DFT results

Cd$_{4}$Hg$_{2}$K$_{2}$Se$_{3}$Te$_{4}$ (space group P4$_{2}$nm), temperature: 300; Boltzmann equation in PET-MAD, on a structure that the potential relaxed and DFT didn't; mean width of the phonons, as a share of their frequency, at 300 K by the Boltzmann equation in a learned potential: 17.42 %
CsSiSnTe$_{4}$Tl (space group P2$_{1}$/c), temperature: 300; Boltzmann equation in PET-MAD, on a structure that the potential relaxed and DFT didn't; mean width of the phonons, as a share of their frequency, at 300 K by the Boltzmann equation in a learned potential: 14.31 %